LaBa2SbO6 (#12)
functional: DFT-PBEsol
unit cell volume (20 atoms): 320.2 Å³
volume per atom: 16.01 Å³

rutile TiO2 (#136)
functional: GFN1-xTB (tight binding)
unit cell volume: 55.57 Å³
number of atoms in the cell: 6

Ni4Pt5Co (#123)
functional: SevenNet-0 (machine-learned potential)
cell volume V (10 atoms): 133.6 Å³

GaRh2Fe (#123)
functional: PET-OMat-S (machine-learned potential)
cell volume (Z = 1): 55.09 Å³

MoCa3O6 (#14)
functional: DFT (r2SCAN)
unit cell volume: 255.6 Å³
number of atoms in the cell: 20

W4K3O12 (#229)
functional: DFT (r2SCAN)
volume of the conventional unit cell (38 atoms): 471.6 Å³
volume per atom: 12.41 Å³

PtRh3Al4 (Im-3m)
functional: DFT (LDA)
volume of the conventional unit cell: 210.3 Å³
number of atoms in the cell: 16

Zn3TeN4 (#121)
functional: DFT-PBEsol
volume of the unit cell: 199.3 Å³
number of atoms in the cell: 16
volume per atom: 12.46 Å³